First-principles data

Compound; Space group; Case; Method; Remark; Result
B3NP2; Imm2; +3% axial strain in the [010] direction; DFT (LDA); -; volume per atom 10 Å³/atom
LuLaO3; R-3; -; DFT-r2SCAN; -; specific isochoric heat capacity c_v at T = 298 K 0.291 J/(g K)
PtSnTiSe6; P3m1; -; rSCAN; -; density of electronic states g(E) within roughly 0.2 eV on either side of the Fermi level 0.142 states/eV per atom
Ru2Al9; P21/c; -; DFT-r2SCAN; -; mean interband ε″ (800–2500 nm) 31
Al2VZr; I4/mmm; -; PET-MAD-S 1.6 (machine-learned potential); -; enthalpy of formation -0.3 eV atom⁻¹
Ca3AsP2; P-62m; -; r2SCAN+rVV10; -; "m_e* in the ab plane 3.1 mₑ; c-axis electron effective mass 0.11 mₑ"
NpSr2KBr8; P2/m; -; r2SCAN+rVV10 shifted to the HSE06 gap; -; "n(0) 1.69; electronic contribution to the dielectric constant 2.86; n at 589 nm 1.72; zero-frequency electronic birefringence Δn(0) 0.026; Δn at 589 nm 0.030; Abbe value 39"
Pt6RuFe; C2/m; -; DFT-r2SCAN; -; maximum local spin magnetic moment μ_spin within a sphere 3.52 μB
Ni3Hg5O8; R-3m; -; DFT-r2SCAN; -; "maximum on-site magnetic moment 1.62 μB; spontaneous magnetization 0.00 T; energetic preference for ferromagnetism over the lowest-lying alternative ordering -29 meV per magnetic atom"
PtSeSO8; Cm; -; G0W0+BSE; -; "optical gap (lowest bright exciton) 4.312 eV; n(589 nm) with excitonic effects 1.881"
MgCaSrF6; P-31c; -; DFT-HSE06; -; "calculated minimum direct band gap 9.06 eV; calculated SOC-corrected band gap 9.06 eV"
Mg6NiBi2; P-62m; -; DFT-r2SCAN; metallic, and in good metals electrons carry most of the heat; "K/G 1.98; speed of sound (longitudinal) 3.90 km s⁻¹; v_t 2.14 km s⁻¹; average acoustic velocity 2.38 km s⁻¹; Debye temperature 252 K; minimum lattice thermal conductivity 0.57 W/m·K"
AgZr2(PO4)3; R-3c; electrons; r2SCAN with spin–orbit coupling; The electrons are so heavy that they may hop rather than move in bands, which the calculation assumes; "peak τ-scaled power factor σS²/τ at 300 K 5.8 ×10¹⁰ W/(m K² s); peak τ-scaled power factor σS²/τ at 600 K 6.9 ×10¹⁰ W/(m K² s); peak τ-scaled power factor σS²/τ at 900 K 8.6 ×10¹⁰ W/(m K² s)"
RhCd2Na3O6; C2/m; -; DFT-r2SCAN; -; enthalpy of formation -1.3 eV atom⁻¹
tetragonal Ti4O5(101) grown on cubic CdS(110); -; -; r2SCAN+rVV10; this method failed a lab check: work of separation; interfacial work of separation 2.19 J/m²
trigonal K2GeF6; -; electrons as charge carriers; HSE06 with spin–orbit coupling; -; "peak τ-scaled power factor σS²/τ at 300 K 3.3 ×10¹⁰ W/(m K² s); peak τ-scaled power factor σS²/τ at 600 K 9.0 ×10¹⁰ W/(m K² s); peak τ-scaled power factor σS²/τ at 900 K 16 ×10¹⁰ W/(m K² s)"
Ga2SbOCl7; P21/m; -; r2SCAN+rVV10; -; bulk modulus K 11 GPa
RhF4; Fdd2; -; DFT-r2SCAN; -; "vib. free energy (50 K) 59 meV per atom; vib. free energy (100 K) 57 meV per atom; vib. free energy (200 K) 46 meV per atom; vib. free energy (298 K) 27 meV per atom; vib. free energy (600 K) -70 meV per atom; vib. free energy (1000 K) -254 meV per atom"
Hg3CdS4; P-43m; at the lattice parameters of MgHg3S4; DFT-HSE06; -; "mean nearest-neighbour distance 2.530 Å; mean Cd-site bond distance (CN = 4) 2.524 Å"
PtRhV; Cmcm; -; DFT-r2SCAN; -; "elastic constant C44 78.7 GPa; elastic constant C55 129 GPa; elastic constant C66 108 GPa"
Pt3IrSc2Si4; P-4m2; -; DFT-r2SCAN; -; "interband contribution to ε_2 at 0.5 eV 27; interband contribution to ε_2 at 0.75 eV 13; interband contribution to ε_2 at 1 eV 12; interband contribution to ε_2 at 1.25 eV 18; interband contribution to ε_2 at 1.5 eV 22; interband contribution to ε_2 at 2 eV 16"
Mo3Co2N; P4132; -; DFT-r2SCAN; -; "density 9.54 g/cm^3; energy above the convex hull of competing phases 35 meV per atom; cohesive energy E_c 5.34 eV atom⁻¹; DOS at the Fermi level 0.73 per eV per atom"
V10ZrHf; C2/m; -; MACE-MPA-0 (machine-learned potential); -; wavenumber of the lowest-lying optical phonon at the Brillouin zone centre (negative if imaginary) 78.71 cm-1
MoScSbO6; P2_12_12; -; PET-MAD, harmonic, on a structure that the potential relaxed and DFT didn't; -; "MLIP-predicted lowest ω_opt(Γ) (< 0 if imaginary) 28 cm-1; MLIP highest zone-center phonon frequency without the non-analytical correction 933 cm-1; MLIP-predicted frequency of the softest cell-doubling mode (negative for an unstable mode) -22 cm-1; largest imaginary phonon frequency from a machine-learning potential (given as negative, 0 if none) -22 cm-1; highest phonon frequency from a machine-learned interatomic potential 937 cm-1"
La2CuSi; Amm2; -; DFT-r2SCAN; -; "unscreened intraband plasma energy 2.35 eV; lowest of the three principal unscreened plasma energies 2.17 eV; lowest plasmon energy 12.49 eV; percentage of solar radiation absorbed by an opaque slab 46 %; T_vis of a 10 nm film 25 %; hyperbolic spectral bandwidth Δ(ħω) 0.00 eV"
C16H14N6O; P-1; -; r2SCAN+rVV10; -; "N 2p orbital occupancy per atom 3.2; normalized first moment of the occupied N 2p projected density of states about the VBM -4.76 eV"
Mg4HgS5; I-4m2; -; DFT-r2SCAN; without LO-TO splitting; top zone-centre optical mode 404 cm-1
V2O5; P4_2/mbc; temperature: 900, bands: hse06, doping: 19; r2SCAN's bands fitted to HSE06's (with spin-orbit coupling); -; bandgap of the input band structure (HSE06 with spin-orbit coupling, negative if the bands overlap) 2.74 eV
Al4Cr2O9; P-3c1; (0001) surface, ending in Al over 3 O, from the bulk band edges; r2SCAN+U; -; surface ionization energy 6.0 eV
hexagonal Rb3Sb; P6_3/mmc; Ba_Rb, 4f position, fractional coordinates 1/3, 2/3, 0.58; DFT-HSE06; -; "transition level ε(+1/0) measured from the VBM 0.63 eV; transition level ε(+1/0) measured down from the CBM 0.02 eV"
Sn4Pt2Ba3; C2/m; -; DFT-r2SCAN; -; "optical absorption per unit volume of a small spherical particle in water between 400 and 700 nm 18 μm²/μm³; optical absorption per unit volume of a small spherical particle in water between 700 and 1350 nm 7.2 μm²/μm³"
RbNCO; R3m; -; HSE06+BSE; -; "binding energy of the lowest zero-momentum exciton 2.312 eV; optical gap (lowest bright exciton) 3.568 eV; n(589 nm) with excitonic effects 1.550"